First-principles data

Compound  Space group  Functional  Remark  Result
IrSrBa2O6  Fm-3m, #225  PBE  other calculations of this phase find no net moment  total magnetic moment 2.95 μB per formula unit
AcRuCoO6  P312  HSE06  -  total spin moment 2.00 μB per formula unit
Ga2RuFeIn2  Amm2, #38  PBEsol  -  magnetic moment 0.42 μB/formula unit
AuPt5Ba2  P2/m, #10  r2SCAN  -  total spin moment 0.00 μB per formula unit
gupeiite (triiron silicide)  -  SCAN  -  net magnetic moment 6.25 μB/formula unit
MnCrAs2  Pmc2_1, #26  LDA  -  magnetic moment per formula unit 3.11 μB
cobalt triantimonide (CoSb3)  Pnnm, #58  r2SCAN  -  total spin moment per formula unit 0.00 μB
In11BiGe12O42  P-3m1, #164  r2SCAN  -  total spin moment 0.00 μB/formula unit